- Ca3IrCu [Pmmn, orthorhombic]: r2SCAN bare plasma frequency ωpl 2.87 eV, rms electron group velocity at EF 4.97 ×10⁵ m/s, ρλ 31.3 ×10⁻¹⁶ Ω m², minimum plasma frequency 2.37 eV, maximum plasma frequency 3.39 eV, resistivity–mean free path product along the best axis 22.7 ×10⁻¹⁶ Ω m²
- U2Pd2Sn [P4/mbm, tetragonal]: r2SCAN bare plasma frequency ωpl 1.43 eV, rms electron group velocity at EF 1.28 ×10⁵ m/s, ρλ 35.8 ×10⁻¹⁶ Ω m², minimum plasma frequency 1.29 eV, maximum plasma frequency 1.66 eV, resistivity–mean free path product along the best axis 28.6 ×10⁻¹⁶ Ω m²
- TaCu3Zn2 [P4/mmm]: r2SCAN bare plasma frequency ωpl 6.62 eV, rms electron group velocity at EF 7.79 ×10⁵ m/s, ρλ 9.02 ×10⁻¹⁶ Ω m², minimum plasma frequency 4.78 eV, maximum plasma frequency 7.36 eV, resistivity–mean free path product along the best axis 7.20 ×10⁻¹⁶ Ω m²
- Mg3Pt3Ga2 [P63/mcm, hexagonal]: r2SCAN bare plasma frequency ωpl 4.47 eV, rms electron group velocity at EF 6.69 ×10⁵ m/s, ρλ 17.8 ×10⁻¹⁶ Ω m², minimum plasma frequency 4.30 eV, maximum plasma frequency 4.78 eV, resistivity–mean free path product along the best axis 16.5 ×10⁻¹⁶ Ω m²
- ZrVZn4 [F-43m]: r2SCAN bare plasma frequency ωpl 2.34 eV, rms electron group velocity at EF 3.06 ×10⁵ m/s, ρλ 29.0 ×10⁻¹⁶ Ω m², spin polarization P of the electric current -51 %
- YAg2Al3 [P6/mmm, hexagonal]: r2SCAN bare plasma frequency ωpl 4.38 eV, rms electron group velocity at EF 7.72 ×10⁵ m/s, ρλ 20.3 ×10⁻¹⁶ Ω m², minimum plasma frequency 4.14 eV, maximum plasma frequency 4.50 eV, resistivity–mean free path product along the best axis 18.4 ×10⁻¹⁶ Ω m²
- ScHf [P-6m2]: r2SCAN bare plasma frequency ωpl 3.46 eV, rms electron group velocity at EF 3.09 ×10⁵ m/s, ρλ 13.5 ×10⁻¹⁶ Ω m², minimum plasma frequency 3.44 eV, maximum plasma frequency 3.50 eV, resistivity–mean free path product along the best axis 12.8 ×10⁻¹⁶ Ω m²
- Cu3Ni3Se8 [R-3m, rhombohedral]: r2SCAN bare plasma frequency ωpl 3.27 eV, rms electron group velocity at EF 3.72 ×10⁵ m/s, ρλ 18.0 ×10⁻¹⁶ Ω m², minimum plasma frequency 3.04 eV, maximum plasma frequency 3.38 eV, resistivity–mean free path product along the best axis 16.8 ×10⁻¹⁶ Ω m²
- Ti3Ir2Zn [P4/mmm]: r2SCAN bare plasma frequency ωpl 4.65 eV, rms electron group velocity at EF 3.77 ×10⁵ m/s, ρλ 8.98 ×10⁻¹⁶ Ω m², minimum plasma frequency 3.00 eV, maximum plasma frequency 5.29 eV, resistivity–mean free path product along the best axis 7.07 ×10⁻¹⁶ Ω m²
- CaZnGa6 [P4/mmm]: r2SCAN bare plasma frequency ωpl 5.47 eV, rms electron group velocity at EF 9.79 ×10⁵ m/s, ρλ 17.5 ×10⁻¹⁶ Ω m², minimum plasma frequency 3.54 eV, maximum plasma frequency 6.21 eV, resistivity–mean free path product along the best axis 14.2 ×10⁻¹⁶ Ω m²
- Pd8Sb2As [C2/m, monoclinic]: r2SCAN bare plasma frequency ωpl 4.18 eV, rms electron group velocity at EF 6.15 ×10⁵ m/s, ρλ 18.0 ×10⁻¹⁶ Ω m², minimum plasma frequency 3.07 eV, maximum plasma frequency 4.64 eV, resistivity–mean free path product along the best axis 13.9 ×10⁻¹⁶ Ω m²
- Cr4O7 [P-1, triclinic]: r²SCAN+U bare plasma frequency ωpl 0.79 eV, rms electron group velocity at EF 1.04 ×10⁵ m/s, ρλ 87.4 ×10⁻¹⁶ Ω m², minimum plasma frequency 0.59 eV, maximum plasma frequency 1.07 eV, resistivity–mean free path product along the best axis 54.8 ×10⁻¹⁶ Ω m²